First-principles data

1. ErNbRu2 (space group Fm-3m, No. 225): r²SCAN (remark: 4f moments left out) total spin moment 0.00 μB per formula unit
2. InFeNAs (space group R3m, No. 160): PBEsol+SOC (remark: another spin order may be lower) total magnetic moment 1.01 μB/formula unit
3. Ni12Ga7GeAs4 (space group P-6m2, No. 187): r²SCAN magnetic moment per formula unit 0.00 μB
4. HfSn(PO4)2 (space group C2/c, No. 15): r²SCAN net magnetic moment 0.00 μB per formula unit
5. Nb2O3(SO4)2 (space group R32): r2SCAN+rVV10 net magnetic moment 0.00 μB per formula unit
6. MgMnN2 (space group R-3m, No. 166): r²SCAN total spin moment per formula unit 0.00 μB
7. NaLi2(CN2)(N3) (space group P-1, No. 2): r2SCAN+rVV10 net magnetic moment 0.00 μB per formula unit
8. TaI2Cl2 (space group Immm): optB86b-vdW magnetic moment 0.00 μB per formula unit
9. Nd2MgTiO6 (space group P21/m): r²SCAN (remark: 4f moments left out) net magnetic moment per f.u. 0.00 Bohr magnetons
10. VAu3Al (space group P-1, No. 2): r²SCAN total spin moment per formula unit 0.00 μB
11. Pr3MnBi5 (space group P63/mcm): r²SCAN (remark: 4f moments left out) total spin moment 3.88 μB/formula unit
12. BaPbVO4 (space group Cmcm, No. 63): GGA-PBEsol (remark: another spin order may be lower) magnetic moment per formula unit 0.86 μB
13. Ru2CoPtNi2Al6 (space group I4mm, No. 107): PBEsol+SOC magnetic moment 0.39 μB/formula unit
14. K2RuNbO6 (space group Imma, No. 74): GGA-PBEsol M_tot 0.00 μB per formula unit
15. MnZrO3 (space group R3c): GGA-PBE (remark: not the ground state) total magnetic moment 5.0 μB per formula unit
16. Cu4GeO4 (space group Pcca, No. 54): r²SCAN net magnetic moment 0.00 μB/formula unit
17. Sm2O3 (space group P-3m1): GGA-PBE (remark: 4f moments left out) net moment 0.00 μB/formula unit
18. Ni5(PO4)4 (space group P-1, No. 2): r2SCAN+U total spin moment 0.00 μB per formula unit
19. CuSc2PS2 (space group R3m, No. 160): r²SCAN total magnetic moment 0.00 μB/formula unit
20. hexagonal MnNiGa (space group P63/mmc): GGA-PBE net magnetic moment per f.u. 3.3 Bohr magnetons
21. UBeAl (space group C2/m, No. 12): r²SCAN magnetic moment 0.00 μB/formula unit
22. CoSnBr6 (space group R-3): N12 (remark: another spin order may be lower) net magnetic moment 3.00 μB/formula unit
23. Zr3Sn (space group Pm-3m, No. 221): r²SCAN net magnetic moment 0.00 μB per formula unit
24. C2H6TeI2 (space group C2/c, No. 15): r²SCAN magnetic moment per formula unit 0.00 μB
25. CoMn2Te4 (space group C2/m, No. 12): r²SCAN net magnetic moment 9.1 μB/formula unit
26. Sc2SbTe5 (space group P-3m1, No. 164): r2SCAN+rVV10 total magnetic moment 0.00 μB/formula unit
27. NiCo6Ge (space group P-6m2): LDA (VWN) (remark: another spin order may be lower) net moment 8.89 μB/formula unit
28. AcPuSe2 (space group R-3m, No. 166): r2SCAN+rVV10 magnetic moment 5.78 μB/formula unit
29. Sc5Tl2O2 (space group P4/mmm, No. 123): r²SCAN total magnetic moment 0.00 μB/formula unit
30. TmTe3 (space group Cmcm, No. 63): optB86b-vdW (remark: 4f moments left out) magnetic moment 0.00 μB/formula unit
31. Tl2HgGeS4 (space group Pmn21, No. 31): r²SCAN magnetic moment 0.00 μB/formula unit
32. La2Rh2In (space group P4/mbm, No. 127): r²SCAN magnetic moment per formula unit 0.00 μB